Simulation summary

At the r2SCAN+rVV10 with HSE06 band edges level, InGaN2(100) (Pmc21) [wurtzite (11-20)]/InGa3N4(010) (Cm) [wurtzite (11-20)] shows a valence offset (film less substrate) of 0.0867 eV and a conduction offset (film less substrate) of -0.506 eV.
At the rSCAN level, Ru2PtAl3 in P4/mmm shows a calculated band gap of 0.00 eV.
At the r2SCAN + spin-orbit coupling level, Sr3Mg2Cu2P4 in P-3m1 shows a valence spin splitting of 0.00 meV, a valence spin splitting coefficient α of 0.00 eV Å, a conduction spin splitting of 0.00 meV and a conduction spin splitting coefficient α of 0.00 eV Å.
According to PBEsol, an AlSF(113) slab in P42/mmc has a surface energy of 0.84 J/m2.
At the r2SCAN level, La3Cd2As6 in C2/m shows a states at the Fermi level per eV per atom of its element (La 5d) of 0.062, a states at the Fermi level per eV per atom of its element (La 4f) of 0.029, a states at the Fermi level per eV per atom of its element (Cd 4d) of 0.001, a states at the Fermi level per eV per atom of its element (As 4s) of 0.011 and a states at the Fermi level per eV per atom of its element (As 4p) of 0.12.
At the r2SCANh level, B2 TiCo in Pm-3m shows a net magnetic moment of 0.44 μB/atom.
At the r2SCAN with HSE06 band edges level, Mg incorporated on the Ga sublattice (MgGa) in corundum-type gallium(III) oxide shows a transition level above valence band (0/-1) of 1.02 eV and a transition level below conduction band (0/-1) of 3.60 eV. Experimentally, Ga2O3 (β, C2/m) has a defect level above the valence band of 1.05 eV (for Mg, acceptor, peak specific to Mg doping, approximate, PICTS) and a defect level above the valence band of 1.1 eV (single crystal, for Mg, acceptor (0/-), level assumed equal to activation energy, resistivity activation energy).
At the r2SCAN+rVV10 level, P42/mnm TaO2(110) on Pbcn Mo2C(111) shows a work of separation of 2.36 J/m², a shortest distance across of 2.09 Å and a contact potential of 0.12 eV.
At the PET-OMat-S (machine-learned potential) level, ZrTi2MoGe2 in P4mm shows a shear modulus (Hill average) of 55.57 GPa, a Young's modulus (Hill average) of 147.0 GPa, an elastic constant C11 of 167.7 GPa, an elastic constant C12 of 118.7 GPa, an elastic constant C13 of 108.7 GPa and an elastic constant C33 of 252.7 GPa.
According to PBEsol, MgZn3Se4 in P-43m has a lowest optical phonon at the zone centre (negative if imaginary) of 67.89 cm⁻¹, a mean electronic relative permittivity of 6.649, a mean lattice thermal conductivity at 300 K of 12.17 W/(m K), a mean lattice thermal conductivity at 300 K with a single isotope of each element of 12.67 W/(m K), a long-wavelength refractive index (mean over directions) of 2.579 and a birefringence (extraordinary less ordinary index) of 0.000.
According to HSE06, GeReTeS2 in P21/c has a calculated band gap of 0.96 eV.
At the DD-RSH-CAM level, a Se monovacancy (VSe) in BaLaAuSeS2 in Cmcm (remark: further charges may be stable) shows a transition level above valence band (+2/0) of 0.91 eV, a transition level below conduction band (+2/0) of 1.80 eV, a transition level above valence band (0/-2) of 2.63 eV and a transition level below conduction band (0/-2) of 0.08 eV.
At the r2SCAN level, BaAuGa2Sn in Imm2 shows a colour CIELAB (L*) of 78, a colour CIELAB (a*) of 2, a colour CIELAB (b*) of 0.00 and a colour CIELAB (C*) of 2.
At the r2SCAN+rVV10 level, K4Pu3SbTe8 in R-3m shows an electrons per atom (filled shells, K 3p) of 6.0, a band centre from the valence band top (filled shells, K 3p) of -13.97 eV, an electrons per atom (filled shells, Pu 6d) of 2.1, an electrons per atom (filled shells, Pu 5f) of 5.4, a band centre from the valence band top (filled shells, Pu 5f) of -0.60 eV and an electrons per atom (filled shells, Sb 5s) of 2.0.
At the r2SCAN level, Rb3HgO(PO4) in Cm shows a net magnetic moment of 0.00 μB/atom.
According to r2SCAN, MgAg2SnSe4 in I-42m ((100)-plane biaxial strain: +1%, cell clamped out of plane) has a lowest optical phonon at the zone centre (negative if imaginary) of 36.83 cm⁻¹.
According to r2SCAN, SrMgAu2Si in I-4m2 has a calculated band gap of 0.00 eV.
According to r2SCAN+U, In2VO5 in Pna21 has a mean Bader basin volume (In) of 12.0 Å³, a mean Bader basin volume (V) of 7.0 Å³ and a mean Bader basin volume (O) of 12.6 Å³.
At the r2SCAN level, Ag3VS4 in Pmn21 shows a gap slope with pressure of -31.9 meV/GPa, a calculated gap slope with log volume of 1.77 eV, a calculated least direct gap slope with log volume of 1.98 eV and a hydrostatic bulk modulus of 55.4 GPa.
At the r2SCAN+rVV10 level, TlCuPu2Se4 in Cmcm shows a mean Bader basin volume (Tl) of 29.8 Å³, a mean Bader basin volume (Cu) of 14.4 Å³, a mean Bader basin volume (Pu) of 21.4 Å³ and a mean Bader basin volume (Se) of 31.2 Å³.
According to r2SCAN + spin-orbit coupling, n-type carriers in Rb2Sr(SeO4)2 in R-3m has a Seebeck coefficient at 600 K (doping 1e+18 per cm³) of -501 μV/K, a Seebeck coefficient at 600 K (doping 1e+19 per cm³) of -305 μV/K and a Seebeck coefficient at 600 K (doping 1e+20 per cm³) of -130 μV/K.
According to r2SCAN, Y2Pd2Bi in P4/mbm has a resistivity times mean free path along worst axis of 22.0 ×10⁻¹⁶ Ω m².
At the HSE06 level, FeCo2Ni9 in P4/mmm shows a calculated band gap of 0.00 eV.
According to HSE06, a random solid solution of Mo0.262W0.738S2 in P63/mmc has a calculated band gap with spin-orbit coupling of 1.51 eV, a least direct gap at the points calculated of 2.27 eV and a calculated gap bowing of 0.04 eV.